DFT results

At the hybrid DFT (HSE06) level, Cs2Ni4Se3S (Amm2, orthorhombic) (remark: doubtful: it relaxed to a cell whose proportions differ from the given one's by over 8%) shows a unit cell volume of 465.9 Å³, a number of atoms in the cell of 20 and a volume per atom of 23.29 Å³.